## K$_3$InNb$_2$O$_8$ (potassium indium niobium oxide) (P$\bar{3}$m1)
r2SCAN results
cell volume V: 232.5 Å³
number of formula units Z: 1
volume per atom: 16.61 Å³

## LiPdZn4 (Cmcm)
r2SCAN+rVV10 results
conventional cell volume (24 atoms): 327.1 Å³

## AgInP$_2$Se$_5$S (P1)
SevenNet-0+D3(BJ) (machine-learned potential) results
volume of the conventional unit cell (Z = 1): 231.1 Å³

## PbSnSTe (P2/m)
PET-OMAD-S (machine-learned potential) results
unit cell volume: 226.6 Å³
number of formula units Z: 2
volume per atom: 28.32 Å³